{"formula": "Li3Y3ZrTe8", "sg": "R-3m", "xc": "r2SCAN+rVV10", "principal EFG component V_zz at the Zr site [×10²¹ V/m²]": -1.62, "electric field gradient asymmetry η at the zirconium nucleus": 0.00, "modulus of the zirconium nuclear quadrupole coupling e²Qq/h [MHz]": 6.91, "max. NQR freq. (Zr) [MHz]": 2.07}
{"formula": "Ba2CuMgV2F14", "sg": "C2/c", "xc": "r2SCAN+U", "principal EFG component V_zz at the Ba site [×10²¹ V/m²]": -4.66, "electric field gradient asymmetry η at the barium nucleus": 0.38, "modulus of the barium nuclear quadrupole coupling e²Qq/h [MHz]": 26.6, "max. NQR freq. (Ba) [MHz]": 13.6, "principal EFG component V_zz at the Cu site [×10²¹ V/m²]": -18.5, "electric field gradient asymmetry η at the copper nucleus": 0.09}
{"formula": "Tl2Ga2Te3", "sg": "C2/m", "xc": "r2SCAN+rVV10", "principal EFG component V_zz at the Ga site [×10²¹ V/m²]": -7.00, "electric field gradient asymmetry η at the gallium nucleus": 0.08, "modulus of the gallium nuclear quadrupole coupling e²Qq/h [MHz]": 28.9, "max. NQR freq. (Ga) [MHz]": 14.5}
{"formula": "LiTe2F9", "sg": "P-1", "xc": "DFT-r2SCAN", "principal EFG component V_zz at the Li site [×10²¹ V/m²]": 0.07, "electric field gradient asymmetry η at the lithium nucleus": 0.67, "modulus of the lithium nuclear quadrupole coupling e²Qq/h [MHz]": 0.068, "max. NQR freq. (Li) [MHz]": 0.036}
{"formula": "Ba2SnGe2", "sg": "Cmmm", "xc": "DFT-r2SCAN", "principal EFG component V_zz at the Ge site [×10²¹ V/m²]": -8.44, "electric field gradient asymmetry η at the germanium nucleus": 0.24, "modulus of the germanium nuclear quadrupole coupling e²Qq/h [MHz]": 40.0, "max. NQR freq. (Ge) [MHz]": 6.64}
{"formula": "HfRhIn", "sg": "Cmcm", "xc": "DFT-r2SCAN", "principal EFG component V_zz at the In site [×10²¹ V/m²]": 11.9, "electric field gradient asymmetry η at the indium nucleus": 0.53, "modulus of the indium nuclear quadrupole coupling e²Qq/h [MHz]": 222, "max. NQR freq. (In) [MHz]": 36.2}
{"formula": "C8H10I2", "sg": "C2/c", "xc": "r2SCAN+rVV10", "principal EFG component V_zz at the I site [×10²¹ V/m²]": 103, "electric field gradient asymmetry η at the iodine nucleus": 0.09, "modulus of the iodine nuclear quadrupole coupling e²Qq/h [MHz]": 1722, "max. NQR freq. (I) [MHz]": 516}
{"formula": "V4W2Al3", "sg": "P-1", "xc": "DFT-r2SCAN", "principal EFG component V_zz at the W site [×10²¹ V/m²]": 17.3, "electric field gradient asymmetry η at the tungsten nucleus": 0.30}
{"formula": "FeCoGaAl", "sg": "Pmmm", "xc": "DFT-r2SCAN", "principal EFG component V_zz at the Fe site [×10²¹ V/m²]": -3.12, "electric field gradient asymmetry η at the iron nucleus": 0.39, "principal EFG component V_zz at the Co site [×10²¹ V/m²]": 2.17, "electric field gradient asymmetry η at the cobalt nucleus": 0.62, "modulus of the cobalt nuclear quadrupole coupling e²Qq/h [MHz]": 22.0, "max. NQR freq. (Co) [MHz]": 4.53}
{"formula": "Cu2InVS4", "sg": "Ama2", "xc": "DFT-r2SCAN", "principal EFG component V_zz at the In site [×10²¹ V/m²]": -4.03, "electric field gradient asymmetry η at the indium nucleus": 0.11, "modulus of the indium nuclear quadrupole coupling e²Qq/h [MHz]": 75.3, "max. NQR freq. (In) [MHz]": 12.5, "principal EFG component V_zz at the V site [×10²¹ V/m²]": -0.64, "electric field gradient asymmetry η at the vanadium nucleus": 0.43}
{"formula": "Mg3Zn8In", "sg": "P3m1", "xc": "DFT-r2SCAN", "principal EFG component V_zz at the In site [×10²¹ V/m²]": 1.84, "electric field gradient asymmetry η at the indium nucleus": 0.00, "modulus of the indium nuclear quadrupole coupling e²Qq/h [MHz]": 34.4, "max. NQR freq. (In) [MHz]": 5.73}
{"formula": "La3SiTe2", "sg": "Immm", "xc": "r2SCAN+rVV10", "principal EFG component V_zz at the Si site [×10²¹ V/m²]": 1.45, "electric field gradient asymmetry η at the silicon nucleus": 0.56, "principal EFG component V_zz at the Te site [×10²¹ V/m²]": -3.86, "electric field gradient asymmetry η at the tellurium nucleus": 0.15}